First-principles data

At the hybrid DFT (HSE06) level, a (001) slab of La2 S5 Zr1 (space group Pnma) (terminated by 3 S over S, Zr, La2S, La2S, Zr, S, 3 S and 2 S, from the bulk band edges) shows an E_vac − E_VBM of 6.3 eV.
At the DFT (r2SCAN) level, a (10-14) slab of Fe2 Mg2 O9 Tc2 (space group P-3c1) shows an E_surf of 1.6 J/m².
According to DFT (r2SCAN), CaPd4CuSn2 (space group R-3m) has an unscreened Drude ħω_p of 5.94 eV, a lowest unscreened intraband plasma energy over electric-field directions of 4.73 eV, a lowest volume plasmon energy E_p of 12.27 eV, a plasmonic FOM (−Re ε/Im ε) at 633 nm of 0.42, a solar absorptance α_s (opaque) of 35 % and a T_lum (film thickness 10 nm) of 40 %.
According to DFT (r2SCAN), Cu1 La1 Pd1 Y1 (space group Amm2) (remark: metallic, and in good metals electrons carry most of the heat) has a κ_el at room temperature from the Wiedemann–Franz relation of 19 W/(m K), a B/G of 3.45, a compressional wave velocity of 3.69 km/s, a transverse elastic wave velocity v_t of 1.69 km/s, an average speed of sound of 1.90 km/s, a Debye characteristic temperature of 197 K and a theoretical minimum κ_L of 0.48 W/(m K).
At the r2SCAN+rVV10 level, Au2 Ba1 S1 Se3 Si1 (space group P1) (T = 600 K) shows a frequency ω at which the normalized cumulative κ_L of 100 nm grains reaches 50% of 28 cm-1 and a frequency ω at which the normalized cumulative κ_L of 100 nm grains reaches 90% of 72 cm-1.
According to DFT-PBEsol, Au4In5Sn3 (space group R3m) has a C33 of 100.0 GPa, a C44 of 20.40 GPa and an isotropic Poisson ratio (VRH) of 0.372.
At the DFT-PBEsol level, a (11-20) slab of Br3 In1 Sn1 (space group R3c) (8.0 Å thin film) shows an E_surf of 0.1 J/m².
At the SevenNet-0+D3(BJ) (machine-learned potential) level, Ag2 Ba2 O2 Se2 Zn1 (space group I4/mmm) (remark: without LO-TO splitting) shows a top zone-centre optical mode of 361 cm-1.